Simulation summary

* PdTa2 (space group P4/nmm, #129), shear strain of +2.25% between the [001] and [100] directions: PBEsol+DMFT electronic specific-heat coefficient γ 5.577 mJ/(mol K²)
* Pu3NaS4 (space group Cmmm, #65): r2SCAN E_hull 3 meV atom⁻¹, atomisation energy per atom 4.88 eV atom⁻¹, density of states at the Fermi level 0.60 per eV per atom, unrenormalised electronic heat capacity coefficient 11.28 mJ/(mol K²), density 7.90 g/cc, E_form (SOC) -2.011 eV atom⁻¹
* SnAlNb6 (space group Pm-3, #200): r2SCAN E_hull 23 meV atom⁻¹, atomisation energy per atom 5.90 eV atom⁻¹, density of states at the Fermi level 1.29 per eV per atom, unrenormalised electronic heat capacity coefficient 24.40 mJ/(mol K²), density 8.09 g/cc, E_form (SOC) -0.222 eV atom⁻¹
* AlB2-type ScB2: a learned potential, harmonic, on a structure that the potential relaxed and DFT didn't upper-to-lower edge frequency ratio of the lowest phonon band gap (machine-learning potential, 1 if no gap) 1, zero-point energy from a machine-learned potential 92.2 meV atom⁻¹, vibrational entropy at 298 K by a learned potential 32.4 J/(mol K)